{"formula": "AgRu₇", "sg": "Fm3̄m", "xc": "r2SCAN", "volume of the conventional unit cell [Å³]": 446.4, "number of formula units Z": 4}
{"formula": "ReO2I2", "sg": "I4/mmm", "xc": "PBE", "volume of the conventional unit cell [Å³]": 250.4, "number of atoms in the cell": 10, "volume per atom [Å³]": 25.04}
{"formula": "1T-hafnium diselenide", "xc": "LDA", "volume of the conventional unit cell (Z = 1) [Å³]": 69.66}
{"formula": "half-Heusler MnPtSn", "sg": "F4̄3m", "xc": "r2SCAN+rVV10", "volume of the conventional unit cell (12 atoms) [Å³]": 235.6}
{"formula": "GaAl2PAs2", "sg": "I-4m2", "xc": "r2SCAN+D3(BJ)", "volume of the conventional unit cell (Z = 2) [Å³]": 261.9}
{"formula": "In₃AlGa₂As₆", "sg": "P31m", "xc": "r2SCAN", "volume of the conventional unit cell (12 atoms) [Å³]": 307.0, "volume per atom [Å³]": 25.59}
{"formula": "ZrIr2In", "sg": "I4/mmm", "xc": "r2SCAN+SOC", "volume of the conventional unit cell [Å³]": 136.7, "number of formula units Z": 2, "volume per atom [Å³]": 17.09}
{"formula": "MgCu₆O₇", "sg": "C2/m", "xc": "LDA", "remark": "doubtful", "volume of the conventional unit cell (28 atoms) [Å³]": 248.4, "volume per atom [Å³]": 8.871}